SevenNet-l3i5 (machine-learned potential) gives tetragonal MoTlOF2 (P4/mmm) a VRH shear modulus G of 32.76 GPa, a Young's modulus E in the Hill approximation of 89.56 GPa, a c11 of 191.0 GPa, a c12 of 54.64 GPa, a c13 of 67.33 GPa and a c33 of 263.8 GPa.
GGA-PBEsol predicts that trigonal Ge7C9 (P3m1) has a VRH shear modulus G of 134.9 GPa, a Young's modulus E in the Hill approximation of 324.8 GPa, a c11 of 378.7 GPa, a c12 of 124.2 GPa, a c13 of 32.93 GPa and a c33 of 509.6 GPa.
SevenNet-l3i5 (machine-learned potential) gives ZrNiCuAl (P-6m2) a VRH shear modulus G of 44.18 GPa, a Young's modulus E in the Hill approximation of 119.1 GPa, a c11 of 189.5 GPa, a c12 of 108.8 GPa, a c13 of 95.50 GPa and a c33 of 191.2 GPa.
rev-vdW-DF2 predicts that trigonal LaHBrI (P-3m1) has a VRH shear modulus G of 15.36 GPa, a Young's modulus E in the Hill approximation of 37.97 GPa, a c11 of 75.43 GPa, a c12 of 17.91 GPa and a c13 of 8.05 GPa.
PET-MAD-S 1.6 (machine-learned potential) gives rhombohedral TlGaCl6 (R-3) a VRH shear modulus G of 18.60 GPa, a Young's modulus E in the Hill approximation of 47.12 GPa, a c11 of 53.80 GPa, a c12 of 17.70 GPa, a c13 of 23.39 GPa and a c33 of 71.27 GPa.
PET-OMat-S (machine-learned potential) gives tetragonal CaMg2Au3 (P4/mmm) a VRH shear modulus G of 24.63 GPa, a Young's modulus E in the Hill approximation of 65.60 GPa, a c11 of 79.91 GPa, a c12 of 51.88 GPa, a c13 of 57.38 GPa and a c33 of 97.15 GPa.
PET-OMat-S (machine-learned potential) predicts that orthorhombic Mg3Y6Al2In (Immm) has a VRH shear modulus G of 32.24 GPa, a Young's modulus E in the Hill approximation of 80.16 GPa, a highest zone-center phonon frequency of the computed cell of 244.7 cm^-1, an energy of mixing ΔE_mix (reference states: MgY2Al and MgY2In, both in space group Fm-3m) of -0.362 meV/atom, a Voigt-Reuss-Hill Poisson ratio ν_VRH of 0.243 and a v_L (polycrystal) of 4.750 km/s.
r²SCAN predicts that rhombohedral MgPb3S4 (R-3m) has a VRH shear modulus G of 31.31 GPa, a Young's modulus E in the Hill approximation of 80.48 GPa, a c11 of 94.48 GPa, a c12 of 42.48 GPa and a c13 of 46.54 GPa.
PET-OMat-S (machine-learned potential) predicts that monoclinic GaAlB2P4 (Pm) has a VRH shear modulus G of 70.42 GPa, a Young's modulus E in the Hill approximation of 172.6 GPa, a Voigt-Reuss-Hill Poisson ratio ν_VRH of 0.226, a Vickers hardness predicted by an empirical model of 10.63 GPa, a v_L (polycrystal) of 7.982 km/s and a transverse wave speed c_T in a polycrystalline solid of 4.750 km/s.
r²SCAN gives InAlPAs (P3m1) (on the lattice of InAlPSb) a VRH shear modulus G of 34.53 GPa, a Young's modulus E in the Hill approximation of 80.61 GPa, a c11 of 90.31 GPa, a c12 of 20.64 GPa and a c13 of 9.98 GPa.
MACE-MPA-0 (machine-learned potential) gives tetragonal CaAl2S4 (calcium thioaluminate) (I422) a VRH shear modulus G of 16.83 GPa, a Young's modulus E in the Hill approximation of 44.19 GPa, a c11 of 44.99 GPa, a c12 of 39.38 GPa, a c13 of 18.68 GPa and a c33 of 124.9 GPa.
PET-MAD-S 1.6 (machine-learned potential) gives VNbP2 (Pmc21) a VRH shear modulus G of 99.52 GPa, a Young's modulus E in the Hill approximation of 240.0 GPa, a Voigt-Reuss-Hill Poisson ratio ν_VRH of 0.206, a v_L (polycrystal) of 6.831 km/s, a transverse wave speed c_T in a polycrystalline solid of 4.157 km/s and a Debye temperature from elastic constants of 556.4 K.
MACE-MPA-0 (machine-learned potential) predicts that cesium-I has a VRH shear modulus G of 1.52 GPa, a Young's modulus E in the Hill approximation of 4.49 GPa, a c11 of 31.29 GPa, a c12 of 30.53 GPa, a c44 of 3.45 GPa and a Voigt-Reuss-Hill Poisson ratio ν_VRH of 0.476. Measurements on it find a shear modulus of 0.647 GPa (A2 (bcc)), a Young's modulus of 1.7 GPa (bcc, 300 K, annealed), a C11 of 2.47 GPa (bcc, single crystal, 78 K), a C12 of 2.06 GPa (cubic, single crystal, 78 K), a C44 of 1.5 GPa (bcc, 298 K) and a Poisson's ratio of 0.295 (bcc, 298 K).
SevenNet-0 (machine-learned potential) gives monoclinic Be3CdSe2Te2 (C2) a VRH shear modulus G of 20.21 GPa, a Young's modulus E in the Hill approximation of 54.08 GPa, a highest zone-center phonon frequency of the computed cell of 488.6 cm^-1, an energy of mixing ΔE_mix (reference states: Be2SeTe and Cd2SeTe, both in space group I-42d) of 47.34 meV/atom, a Voigt-Reuss-Hill Poisson ratio ν_VRH of 0.338 and a v_L (polycrystal) of 4.042 km/s.
PET-OMat-S (machine-learned potential) predicts that rhombohedral NpNi2 (R-3m) (remark: doubtful: it relaxed to a cell whose proportions differ from the given one's by over 8%) has a VRH shear modulus G of 43.24 GPa, a Young's modulus E in the Hill approximation of 117.6 GPa, a c11 of 199.5 GPa, a c12 of 111.2 GPa, a c13 of 107.1 GPa and a c33 of 206.5 GPa.
MACE-MPA-0 (machine-learned potential) gives rhombohedral YPdCu4 (R3m) a VRH shear modulus G of 39.30 GPa, a Young's modulus E in the Hill approximation of 103.6 GPa, a c11 of 161.1 GPa, a c12 of 82.03 GPa, a c13 of 65.94 GPa and a c33 of 121.1 GPa.